We ran r2SCAN with spin–orbit coupling on electrons as charge carriers in olivine-type ScLiGeO₄ and found that its Seebeck coefficient at 600 K and a carrier concentration of 1e+18 cm⁻³ is -530 μV K⁻¹, its Seebeck coefficient at 600 K and a carrier concentration of 1e+19 cm⁻³ is -334 μV K⁻¹, its Seebeck coefficient at 600 K and a carrier concentration of 1e+20 cm⁻³ is -155 μV K⁻¹ and its Seebeck coefficient at 600 K and a carrier concentration of 1e+21 cm⁻³ is -66 μV K⁻¹. We ran r2SCAN+U on Co₂Ti₃SbP₆O₂₄ (P1, #1) and found that its absolute difference between majority- and minority-spin VBM energies is 1.14 eV and its energy separation between the spin-up and spin-down conduction band minima is 0.00 eV. We ran r2SCAN+rVV10 shifted to the HSE06 gap on Ca₄AsSe₂I (P2/m, #10) and found that its computed absorption onset relative to the band gap is 0.42 eV, its direct absorption onset at α = 10 μm⁻¹ is 2.93 eV, its direct optical absorption coefficient α at λ = 589 nm is 1.0 per μm and its η_max of an ideal 0.5 μm thick solar cell (direct transitions only) is 21.8 %. When PdBaF₄ (I4/mcm, #140) is calculated with DFT (r2SCAN), the specific isochoric heat capacity c_v at T = 298 K is 0.411 J/(g K). When rock salt SnS (Fm3̄m, #225) is calculated with DFT (r2SCAN), the Sn 5s partial density of states at the Fermi level per eV per Sn atom is 0.004, the Sn 5p partial density of states at the Fermi level per eV per Sn atom is 0.012 and the S 3p partial density of states at the Fermi level per eV per S atom is 0.005. When NpRb₃Sb₃Se₈ (R3̄m, #166) is calculated with hybrid DFT (HSE06), the computed E_gap is 1.44 eV. We ran r2SCAN+rVV10 on KYZnCl6 (P-31c) and found that its distance to the convex hull is 38 meV atom⁻¹, its E_coh is 3.83 eV atom⁻¹ and its volumetric mass density is 2.67 g/cm3. When AlCoMg₁₄O₁₆ (Pmmm, #47) is calculated with r2SCAN+U, the K_0 is 169 GPa.